DFT results

With PET-MAD (a learned potential that was trained on r²SCAN), at its own relaxed structure and not DFT's, we obtain for rock-salt NbC (Fm-3m) an enthalpy of formation of -0.64 eV per atom. In experiments on it, the formation enthalpy is -140.6 kJ/mol (298.15 K).
Calculations on hexagonal YAuO2 (#194) with r2SCAN yield an enthalpy of formation of -2.44 eV per atom.
Calculations on cubic PrRu4P12 (#204) with HSEsol yield an enthalpy of formation of -0.88 eV per atom.
Calculations on orthorhombic La2AcSb3 (#71) with r²SCAN+rVV10 yield an enthalpy of formation of -1.50 eV per atom.
With PET-OMAD-S (machine-learned potential), we obtain for hexagonal Pd2Si3 (#194) an enthalpy of formation of -0.40 eV per atom.
Calculations on CdGa2PbAs4 (I-42m) with PBEsol+SOC (remark: doubtful: it includes the strain energy of another functional's geometry) yield an enthalpy of formation of -0.09 eV per atom.
With MACE-MPA-0 (machine-learned potential), we obtain for cubic Mo6CoCu (#200) an enthalpy of formation of 0.08 eV per atom.
Calculations on orthorhombic Sr4AgSn3 (#25) with r2SCAN yield an enthalpy of formation of -0.64 eV per atom.